{"formula": "monticellite (CaMgSiO4)", "sg": "Pnma", "xc": "rev-vdW-DF2", "unit cell volume [Å³]": 343.0, "number of formula units Z": 4, "volume per atom [Å³]": 12.25}
{"formula": "tetragonal LiGaS2", "sg": "I-42d, No. 122", "xc": "PBE", "unit cell volume [Å³]": 331.9, "number of atoms in the cell": 16}
{"formula": "tetragonal SrMgNb2O6", "sg": "P4/mmm, No. 123", "xc": "PBEsol", "conventional cell volume (Z = 1) [Å³]": 129.2}
{"formula": "YReNi4", "sg": "F-43m", "xc": "r2SCAN", "unit cell volume [Å³]": 324.3, "number of formula units Z": 4}
{"formula": "cubic Pd3PtSi8", "sg": "Pm-3m, No. 221", "xc": "PBEsol", "unit cell volume (12 atoms) [Å³]": 190.6}
{"formula": "tetragonal Cu16Mg7PdGe8Te32", "sg": "I-42m, No. 121", "xc": "r2SCAN+rVV10", "unit cell volume [Å³]": 3558, "number of formula units Z": 2}
{"formula": "monoclinic SrCaAg", "sg": "C2/m, No. 12", "xc": "PET-MAD-S 1.6 (machine-learned potential)", "cell volume V [Å³]": 422.7, "number of atoms in the cell": 12}
{"formula": "4H-SiC", "xc": "rev-vdW-DF2", "conventional cell volume (Z = 4) [Å³]": 83.51, "volume per atom [Å³]": 10.44}
{"formula": "B1 AlN", "xc": "PET-MAD-S 1.6+D3(BJ) (machine-learned potential)", "unit cell volume (8 atoms) [Å³]": 64.99}
{"formula": "3C-Ag", "xc": "PBE", "cell volume V (4 atoms) [Å³]": 71.30}
{"formula": "L12 AgPt3", "sg": "Pm-3m, No. 221", "xc": "rev-vdW-DF2", "unit-cell volume [Å³]": 63.22, "number of formula units Z": 1, "volume per atom [Å³]": 15.81}
{"formula": "PbZnSSe", "sg": "R3m", "xc": "PBE", "unit cell volume (hexagonal axes) [Å³]": 351.2, "number of formula units Z": 3, "volume per atom [Å³]": 29.27}
{"formula": "monoclinic ordered Sc0.6In0.4N", "sg": "C2/m, No. 12", "xc": "PBE", "unit cell volume [Å³]": 242.9, "number of atoms in the cell": 20}
{"formula": "tetragonal BaPtSi3", "sg": "I4mm, No. 107", "xc": "PBEsol", "conventional cell volume [Å³]": 191.7, "number of formula units Z": 2}
{"formula": "Ni6GaSn", "sg": "P-6m2", "xc": "SevenNet-l3i5 (machine-learned potential)", "unit cell volume (Z = 1) [Å³]": 97.70}
{"formula": "monoclinic Cu2NpO4", "sg": "C2/m, No. 12", "xc": "r2SCAN", "unit cell volume [Å³]": 179.6, "number of atoms in the cell": 14}
{"formula": "orthorhombic SnGeO4", "sg": "Immm, No. 71", "xc": "rigid-ion Morse (force field)", "unit cell volume [Å³]": 511.7, "number of formula units Z": 8}
{"formula": "hexagonal MnVN2Br2", "sg": "P-6m2, No. 187", "xc": "rev-vdW-DF2", "volume of the conventional unit cell [Å³]": 103.2, "number of atoms in the cell": 6, "volume per atom [Å³]": 17.21}
{"formula": "monoclinic La4Ga2Si5", "sg": "P2/m, No. 10", "xc": "r2SCAN", "volume of the unit cell [Å³]": 258.4, "number of formula units Z": 1}
{"formula": "Zr2WMo", "sg": "P4mm", "xc": "BEEF-vdW", "cell volume (4 atoms) [Å³]": 76.83}
{"formula": "monoclinic La2In3Sn", "sg": "Cm, No. 8", "xc": "HSE06", "volume of the conventional unit cell [Å³]": 340.0, "number of atoms in the cell": 12, "volume per atom [Å³]": 28.33}
{"formula": "rhombohedral MgHgSn2O6", "sg": "R3, No. 146", "xc": "PBEsol", "unit cell volume (hexagonal axes) [Å³]": 369.3, "number of formula units Z": 3}
{"formula": "orthorhombic V2CoIn", "sg": "Immm, No. 71", "xc": "PBEsol", "cell volume (Z = 2) [Å³]": 109.5, "volume per atom [Å³]": 13.68}
{"formula": "orthorhombic KBC5", "sg": "Amm2, No. 38", "xc": "HSE06", "unit cell volume [Å³]": 178.2, "number of atoms in the cell": 14, "volume per atom [Å³]": 12.73}
{"formula": "monoclinic TaNb10", "sg": "C2/m, No. 12", "xc": "PET-MAD-S 1.6 (machine-learned potential)", "cell volume (22 atoms) [Å³]": 401.1}
{"formula": "monoclinic NiAuSn2Bi4", "sg": "P21/m, No. 11", "xc": "r2SCAN+rVV10", "volume of the unit cell (Z = 4) [Å³]": 850.6}
{"formula": "monoclinic Li2CoO3", "sg": "C2/m, No. 12", "xc": "r2SCAN", "unit cell volume (Z = 4) [Å³]": 190.3}
{"formula": "cubic RuIr7", "sg": "Fm-3m, No. 225", "xc": "GFN1-xTB (tight binding)", "unit-cell volume [Å³]": 481.5, "number of atoms in the cell": 32}
{"formula": "Al2GeS", "sg": "I-42d", "xc": "PBE0+SOC", "cell volume (16 atoms) [Å³]": 351.0}
{"formula": "monoclinic ZnSnN2", "sg": "Cm, No. 8", "xc": "PET-OMat-S (machine-learned potential)", "volume of the conventional unit cell [Å³]": 112.4, "number of formula units Z": 2, "volume per atom [Å³]": 14.04}
{"formula": "tetragonal W8Al3B", "sg": "P422, No. 89", "xc": "r2SCAN", "conventional cell volume (12 atoms) [Å³]": 174.0}
{"formula": "Zr4BN", "sg": "R-3m", "xc": "r2SCAN", "conventional cell volume (hexagonal axes) [Å³]": 314.5, "number of atoms in the cell": 18, "volume per atom [Å³]": 17.47}